DFT results

Formula & Symmetry & Method & Result \\
\hline
orthorhombic K3NaP2O7 & No. 20 & r²SCAN & electron DOS mass mde 0.52 m_0; NC (300 K) 9.5e+18 per cm³; energy difference between the first and second conduction bands 0.72 eV; mh* 26 m_0; hole DOS mass mdh 17 m_0; valence-band effective DOS at 300 K 1.8e+21 per cm³ \\
orthorhombic YAuSe2 & No. 46 & r²SCAN & electron DOS mass mde 0.91 m_0; NC (300 K) 2.2e+19 per cm³; energy difference between the first and second conduction bands 0.15 eV; mh* 0.42 m_0; hole DOS mass mdh 1.0 m_0; valence-band effective DOS at 300 K 2.6e+19 per cm³ \\
monoclinic CuMgMn3O8 & No. 8 & r²SCAN+U & electron DOS mass mde 4.6 m_0; NC (300 K) 2.5e+20 per cm³; E(next same-spin CB) − E(lowest CB) 0.10 eV; mh* 3.1 m_0; hole DOS mass mdh 4.8 m_0; valence-band effective DOS at 300 K 2.6e+20 per cm³ \\
tetragonal Ce3Ti2N6 & No. 139 & r²SCAN & electron DOS mass mde 9.8 m_0; NC (300 K) 7.7e+20 per cm³; E(next same-spin CB) − E(lowest CB) 0.00 eV; mh* 20 m_0; hole DOS mass mdh 20 m_0; valence-band effective DOS at 300 K 2.3e+21 per cm³ \\
orthorhombic Rb2CuMnS4 & No. 70 & r²SCAN+rVV10 & electron DOS mass mde 1.3 m_0; NC (300 K) 3.6e+19 per cm³; E(next same-spin CB) − E(lowest CB) 0.00 eV; energy separation to the opposite-spin conduction band minimum 1.02 eV; mh* 0.89 m_0; hole DOS mass mdh 2.2 m_0 \\
C20H12AgN3O3 & P-1 & r²SCAN+rVV10 & electron DOS mass mde 4.6 m_0; NC (300 K) 2.5e+20 per cm³; energy difference between the first and second conduction bands 0.10 eV; mh* 26 m_0; hole DOS mass mdh 11 m_0; valence-band effective DOS at 300 K 9.6e+20 per cm³ \\
monoclinic Cs2RbAcCl6 & No. 12 & r²SCAN+rVV10 & electron DOS mass mde 0.47 m_0; NC (300 K) 8e+18 per cm³; energy difference between the first and second conduction bands 0.71 eV; mh* 8.4 m_0; hole DOS mass mdh 7.4 m_0; valence-band effective DOS at 300 K 5.1e+20 per cm³ \\
YSc3(BO3)4 & P-1 & r²SCAN & electron DOS mass mde 1.9 m_0; NC (300 K) 6.7e+19 per cm³; energy difference between the first and second conduction bands 0.08 eV; mh* 2.9 m_0; hole DOS mass mdh 4.0 m_0; valence-band effective DOS at 300 K 2e+20 per cm³ \\